Y$_3$Ir$_7$Zn$_2$ (R-3m, #166) by r²SCAN (remark: metallic, and in good metals electrons carry most of the heat) -> bulk over shear modulus 2.59, longitudinal sound speed 4.68 km/s, transverse sound speed 2.36 km/s, mean sound speed 2.65 km/s, Debye temperature 305 K, minimum lattice thermal conductivity 0.78 W/(m K)
PdCrTiO$_6$ (P4$_2$nm, #102) by r²SCAN -> shear modulus 89.6 GPa, Young's modulus 238 GPa, Poisson ratio 0.33, density 5.49 g/cm³, hydrostatic bulk modulus 226 GPa, universal anisotropy index 2.3
K$_2$UTcO$_6$ (Fm-3m, #225) by r²SCAN -> magnetic moment 0.00 μB/atom
InGa3Sb2As2 (P3m1) by TASK -> density of states within about 0.2 eV of the Fermi level 0.015 states/eV per atom
Li2SnS3 (C2/c) by r²SCAN -> elastic constant (C11) 105 GPa, elastic constant (C12) 27.6 GPa, elastic constant (C13) 16.1 GPa, elastic constant (C22) 105 GPa, elastic constant (C23) 16.7 GPa, elastic constant (C33) 85.4 GPa
LaAuN (I4/mmm, #139) by r2SCAN + spin-orbit coupling -> valence spin splitting 0.00 meV, valence spin splitting coefficient α 0.00 eV Å, conduction spin splitting 0.00 meV, conduction spin splitting coefficient α 0.00 eV Å
K$_2$SrP$_2$O$_6$ (C2/m, #12), absolute temperature 300 K by r²SCAN -> median free path (heat carriers) 8.8 nm, median speed (heat carriers) 2.9 km/s, median lifetime (heat carriers) 2.9 ps
Pr$_2$Br$_5$ (P2$_1$/m, #11) by r2SCAN+rVV10 -> isochoric specific heat at 298 K 0.249 J/(g K)